DFT results

At the r²SCAN with HSE06 band edges level, S-site As (As_S) in orthorhombic IrSbS (space group Pbca, No. 61) shows a no. of unpaired electrons for defect charge 0 of 1 and a no. of unpaired electrons for defect charge -1 of 0.00.
According to DFT-r2SCAN, orthorhombic Sc₂MgIr₂ (space group Immm, No. 71) has a DOS at E_F of 0.51 per eV per atom.